Compound & Space group & Method & Remark & Net moment [μB/formula unit] \\
\hline
CuGeF6 & P21/c & r2SCAN & - & 1.00 \\
O$_5$SiV$_2$ & P$\bar{1}$, #2 & HSE06 & the magnetic order is undecided & 0.00 \\
CoCu$_2$Ni & Pmmm, #47 & r2SCAN & another spin order may be lower & 2.43 \\
Pr2Si2C9 & P6/mmm & r2SCAN+rVV10 & 4f moments left out & 0.00 \\
Zn2SbNi3O8 & R-3m & HSE06 & not the ground state & 5.00 \\
MnO$_6$ReSr$_2$ & Fm$\bar{3}$m, #225 & r2SCAN & - & 5.58 \\
CoLi$_2$MgN$_2$ & R3m, #160 & r2SCAN & not the ground state & 3.00 \\
Pt$_3$V & P6$_3$/mmc, #194 & r2SCAN+rVV10 & other calculations of this phase find no net moment & 1.12 \\
As$_2$GaK$_2$Na & Ibam, #72 & HSE06+D3 & - & 0.00 \\
F$_4$Li$_2$OTi & Pnma, #62 & r2SCAN+rVV10 & - & 0.00 \\
YAlMoN4 & Cmcm & r2SCAN & - & 0.00 \\
Co3NiCu2 & P-6m2 & vdW-DF2 & another spin order may be lower & 4.88 \\
Al$_2$MnTe$_4$ & I$\bar{4}$2m, #121 & HSE06 & - & 0.00 \\
CaMnBrCl5 & P1 & r2SCAN+rVV10 & another spin order may be lower & 3.00 \\
lithium magnesium germanate & C222$_1$, #20 & r2SCAN & - & 0.00 \\
KLi$_2$Pd$_3$ & P6/mmm, #191 & r2SCAN & - & 0.00 \\